First-principles data

compound  symmetry  theory  surface energy [J m⁻²]  electron work function [eV]
Bi$_{3}$La$_{5}$  P6$_{3}$/mcm  r2SCAN, for its lowest face  0.72  2.87
NbHfB$_{3}$  Cmcm  PBEsol, for its lowest face  3.28  4.26
Sc4InN3  P63/mmc  r2SCAN, for its lowest face  1.47  3.05